Computed values

[r2SCAN] Al5Fe6Nb in Immm: magnetic moment = 0.00 μB per formula unit
[r2SCAN] Na2ICl3 in R-3m: magnetic moment = 0.00 μB per formula unit
[r2SCAN] RhScGe in P-62m: magnetic moment = 0.00 μB per formula unit
[r2SCAN] Sc2Zr in P63/mmc: magnetic moment = 0.94 μB per formula unit
[rSCAN] β-Fe2PO5 in I4_1/amd (remark: not the ground state): magnetic moment = 9.00 μB per formula unit
[r2SCAN] RuTiBiO6 in P312: magnetic moment = 0.00 μB per formula unit
[r2SCAN] In4Zn2Rh9Ba3 in Cmmm: magnetic moment = 0.00 μB per formula unit
[HSE06] pseudobrookite-type aluminum titanate: magnetic moment = 0.00 μB per formula unit